Computed values

## YFeCo3B [P6/mmm]
DFT-PBEsol results
current weighted mean free path at 300 K: 2.2 nm
size of the currents spin polarisation: 0.0 %